Simulation summary

When triclinic NaGdCl4 in No. 2 is calculated with r²SCAN+rVV10, the bulk modulus is 25 GPa.
We ran PBEsol on trigonal In2Ga4PBi5 in No. 156 and found that its lowest zone-center optical phonon frequency (negative if imaginary) is 18.04 cm^-1.